Simulation summary

Calculations on Ti2TaC2 (P6_3/mmc) with PET-OMat-S (machine-learned potential) yield an E_f of -0.69 eV atom⁻¹.

With vdW-DF3-opt2, we obtain for HgAuCsTeSe (Aem2) (superlattice, 1/1 stacking) (remark: doubtful: it includes the strain energy of another functional's geometry) an E_f of -0.47 eV atom⁻¹.

With TM, we obtain for ordered Ga0.625Al0.375Sb0.875As0.125 (Pm) (remark: doubtful: it includes the strain energy of another functional's geometry) an E_f of -0.08 eV atom⁻¹.

With r2SCAN, we obtain for AgPtS2O8 (C2/m) an E_f of -1.00 eV atom⁻¹.